First-principles data

| formula | symmetry | case | theory | remark | result |
|---|---|---|---|---|---|
| rock-salt MgO | - | diffusion of interstitial K, 1+ charge state | r2SCAN | The lowest form's or the saddle's largest moves, in the smaller cell and then in HSE06, add up to over 0.8 Å, so HSE06's value is less sure; this method missed its lab check | ΔE_m for three-dimensional migration 1.23 eV |
| FeCoPtNi | Pmmm, no. 47 | +1.5% [010] uniaxial strain | PBEsol | - | average DOS within approximately ±0.2 eV of the Fermi level 0.750 states/eV per atom; avg. Fermi velocity v_F 3.638 10⁵ m/s; degree of spin polarisation around E_F -40.21 %; max. atomic spin moment m_s 2.855 μ_B; energy relative to the unstrained structure 1.475 meV per atom; uniaxial tensile stress (negative in compression) 2.710 GPa |
| ZrTiSnS6 | P3m1, no. 156 | - | HSE06+D3(BJ) | - | V/N 20 Å³ per atom |
| Y3CuO6 | P-1, no. 2 | substitutional C on the O site (C_O), site multiplicity 2, Wyckoff letter i, coordinates 0.15, 0.29, 0.39 | r2SCAN with HSE06 band edges | further charges may be stable | transition level (+/4+) above E_v 1.76 eV |
| CoFeBi2O8 | Cmmm, no. 65 | - | r2SCAN | - | average DOS within approximately ±0.4 eV of the Fermi level 0.210 states/eV per atom; degree of spin polarisation around E_F -12.47 %; max. atomic spin moment m_s 2.208 μ_B |
| Ba2Sr6RhAu | Fm-3m, no. 225 | - | r2SCAN | - | magnetic moment 0.1 μB per atom |
| Ga2Si2O7 | P21/c, no. 14 | - | r2SCAN+rVV10 | - | enthalpy of formation -2.6 eV atom⁻¹ |
| Ni3Si on Si(111), with segregated Ag | - | - | r2SCAN | - | interface energy 0.70 J/m^2 |
| YScS3 | Pnma, no. 62 | - | r2SCAN | - | effective mass of holes in the b direction 0.29 mₑ; hole effective mass along [001] 1.4 mₑ; hole mass along the a-axis 2.0 mₑ |
| La2AsSb | P4/mmm, no. 123 | - | PET-OMat-S (machine-learned potential) | - | C44 19.22 GPa; Poisson's ratio (Hill) 0.265; longitudinal acoustic velocity (polycrystalline average) 3.969 km/s; transverse acoustic velocity v_T in polycrystalline form 2.243 km/s; Debye temperature from elastic constants 232.8 K |
| La2Ir4GeAs3 | P-4m2, no. 115 | - | r2SCAN | - | elastic modulus c11 227 GPa; elastic modulus c12 125 GPa; elastic modulus c13 130 GPa; elastic modulus c33 253 GPa; elastic modulus c44 75.5 GPa; elastic modulus c66 60.3 GPa |
| PtRhO4 | P2/m, no. 10 | - | r2SCAN | - | magnetic moment 0.2 μB per atom |
| AgS2IO8 | C2/m | - | r2SCAN+rVV10 | - | Bader volume averaged over Ag sites 18.0 Å^3; Bader volume averaged over S sites 3.6 Å^3; Bader volume averaged over I sites 24.6 Å^3; Bader volume averaged over O sites 14.4 Å^3 |
| ScRh2Sn | P4/mmm | - | r2SCAN | - | bandgap calculated with spin–orbit coupling (SOC) 0.00 eV |
| Sr2Ag2NiO2Se2 | I4/mmm, no. 139 | - | r2SCAN+rVV10 | - | modulus of rigidity (G) 43 GPa; modulus of elasticity 110 GPa |
| Y2Pd4InGe3 | P-4m2, no. 115 | - | r2SCAN | - | yttrium electric field gradient (V_zz) 2.93 ×10²¹ V/m²; asymmetry parameter of the electric field gradient at Y 0.68; indium electric field gradient (V_zz) -9.91 ×10²¹ V/m²; asymmetry parameter of the electric field gradient at In 0.00; magnitude of the In quadrupole coupling constant 185 MHz; highest In NQR frequency 30.8 MHz |
| KSrNb2O6F | Immm, no. 71 | - | HSE06 | - | computed direct band gap 4.21 eV; bandgap calculated with spin–orbit coupling (SOC) 3.40 eV |
| HgAs2 | P-3m1, no. 164 | - | r2SCAN+rVV10 | - | hole effective mass in the ab plane 2.6 mₑ; hole effective mass along [001] 0.092 mₑ |
| BeO | P42/mnm | Be vacancy | r2SCAN with HSE06 band edges | - | emission linewidth at room temperature for electron capture by the -1 charge state 0.95 eV |
| zinc-blende InAs | F-43m | Ru substituting for In, 1 in 16 | BLYP | doubtful: it includes the strain energy of another functional's geometry | substitution energy 1.5 eV |
| Cr(110)–ReB2(11−20) interface | - | - | r2SCAN+rVV10 | this method failed its lab check | interface separation energy 5.06 J/m^2; work of adhesion W_ad (at most 2γ_metal) 5.06 J/m^2; θ_c 52 ° |
| Sr2Pd6GaP | R-3m | - | r2SCAN | - | enthalpy of formation -0.8 eV atom⁻¹ |
| AgMg2InSe4 | Cm, no. 8 | - | r2SCAN+rVV10 | - | rms displacement of Ag along the a axis at 298 K 0.201 angstrom; b-axis RMS displacement of Ag at 298 K 0.233 angstrom; r.m.s. amplitude of thermal vibration of Ag along the c-axis at T = 298 K 0.228 angstrom; rms displacement of Mg along the a axis at 298 K 0.151 angstrom; b-axis RMS displacement of Mg at 298 K 0.137 angstrom; r.m.s. amplitude of thermal vibration of Mg along the c-axis at T = 298 K 0.142 angstrom |
| BaSn3Te4 | Cmmm, no. 65 | recoil-free γ-ray resonance absorption by tin-119 | r2SCAN+rVV10 | - | ⟨δ⟩ relative to CaSnO3 or SnO2 3.66 mm/s |
| MgGaTiO4 | P4122 | - | r2SCAN+U | - | B/G ratio 2.10; longitudinal speed of sound 8.14 km/s; v_t 4.39 km/s; average sound velocity 4.91 km/s; Debye temperature 665 K; minimum phonon thermal conductivity 2.0 W/m-K |
| Y2Co3Ni | R-3m | - | r2SCAN | - | yttrium electric field gradient (V_zz) -3.20 ×10²¹ V/m²; asymmetry parameter of the electric field gradient at Y 0.00; cobalt electric field gradient (V_zz) -2.12 ×10²¹ V/m²; asymmetry parameter of the electric field gradient at Co 0.05; magnitude of the Co quadrupole coupling constant 21.6 MHz; highest Co NQR frequency 4.62 MHz |
| Y3Pt2ZnIn3 | P-62m, no. 189 | - | r2SCAN | - | reflection dip wavelength λ_dip 420 nm; dip reflectance 46 % |
| HgIn4Sb4S | R3m | -1% uniaxial strain along [1-100] | PBEsol | without LO-TO splitting | top zone-centre optical mode 292 cm⁻¹ |
| m-ZrO2 | - | O–Nb complex (O_i–Nb_Zr) | HSE06 | - | total magnetization for charge state q = +2 1 μ_B; total magnetization for charge state q = -1 0 μ_B; total magnetization for charge state q = -2 1 μ_B |
| BaLaIn6 | Pmm2 | - | r2SCAN | - | DOS(E_F) 0.41 per eV per atom |
| TiRhAs | F-43m, no. 216 | - | r2SCAN | without LO-TO splitting | top zone-centre optical mode 254 cm⁻¹ |
| Na4OsH6 | R-3c, no. 167 | temperature: 300 K | r2SCAN | - | lattice thermal conductivity along the c axis 3.7 W/m-K |